Simulation summary

Si3F10 in P-1, No. 2 was studied in r²SCAN with independent particles and HSE06's gap, at long wavelengths, where its long-wavelength birefringence in the independent-particle approximation equals 0.192 and its independent-particle refractive index in the long-wavelength limit equals 1.37.